DFT results

[r2SCAN+rVV10] CeTe6Tl9 (I4/m, #87): total magnetic moment per atom = 0.06 μB/atom
[r2SCAN+rVV10 with HSE06 band edges] C15H18N2O2S (P-1, #2), point defect v_C, 2i site at (0.37, 0.86, 0.6), in equilibrium with the host's decomposition products: charge-state +1 formation energy (E_F at the VB maximum) = 0.18 eV, charge-state 0 formation energy (E_F at the VB maximum) = 0.22 eV, charge-state -1 formation energy (E_F at the VB maximum) = 4.45 eV